DFT results

At the r2SCAN+rVV10 level, Sr2La4As3N2 (I4/mmm) shows an unscreened Drude plasma energy of 1.98 eV, a minimum principal-axis bare plasma energy ħω_p,min of 0.37 eV, a position of the lowest plasmon resonance of 0.80 eV, an extent of the optically clear region above the plasmon energy of 0.64 eV, a solar-weighted absorptance of an optically thick sample of 69 % and a visible light transmittance of a 10 nm film of 55 %.
At the r²SCAN level, the scandium indium aluminum nitride Sc3In3Al2N8 (P2/m) (uniaxial strain ∥ [010]: -1%) shows a lowest q = 0 optical phonon frequency ν_opt (minus sign if imaginary) of 119.4 cm-1, a mean clamped-ion dielectric constant of 7.524 and a n_avg (long-wavelength limit, mean over directions) of 2.743.
At the r²SCAN level, N in place of Si at the interface of C49-TiSi2(131) on Si(111) (1.3×10¹⁴ per cm²) (remark: another sort of site lies lower; a nearly equal site gives another shift; an idealized interface; this method failed its lab check) shows a relative defect energy of X_Si in the interface, referred to the main interface site of 0.00 eV, an energy difference between the substitutional Si site in the first atomic layer of C49-TiSi2 and the main interface site (former minus latter) of 0.13 eV, an energy difference between X_Si in bulk C49-TiSi2 and the impurity at the main interface site (bulk minus interface) of 1.48 eV and an energy cost of moving the impurity from the main interface site to an interstitial site in bulk C49-TiSi2 of 1.29 eV.
According to r2SCAN+rVV10 with HSE06 band edges, Fm-3m SrS(100) on I4/mmm Ba2ZrO4(001) has a valence band step from Ba2ZrO4 to SrS of 1.38 eV and a conduction band step from Ba2ZrO4 to SrS of 0.191 eV.